First-principles data

Task: estimate the SevenNet-l3i5 (machine-learned potential) result for Au4Mg3 (space group Immm).
Answer: unit cell volume 253.9 Å³ and number of formula units Z 2